{"formula": "La6Zn2C", "sg": "P21/c", "xc": "r2SCAN", "Bader partial charge averaged over La sites [e]": 0.93, "Bader partial charge averaged over Zn sites [e]": -1.70, "Bader partial charge averaged over C sites [e]": -1.98}
{"formula": "HfSc3Ir2", "sg": "Fmm2", "case": "in the unit cell of HfSc3Co2", "xc": "PBEsol", "density of states within about 0.2 eV of the Fermi energy [states/eV per atom]": 1.130}
{"formula": "C32H16Cl2GeN8", "sg": "P-1", "xc": "r2SCAN+rVV10", "electron DOS effective mass [m_0]": 4.4, "effective DOS N_c (T = 300 K) [cm⁻³]": 2.3e+20, "energy of the next conduction band above the lowest one [eV]": 0.03, "hole effective mass [m_0]": 2.2, "density of states effective mass of holes [m_0]": 2.2, "effective density of states in the valence band at 300 K [cm⁻³]": 8.2e+19}
{"formula": "RbTlPSe4", "sg": "P21/m", "xc": "r2SCAN+rVV10", "average volume per atom [Å³/atom]": 30}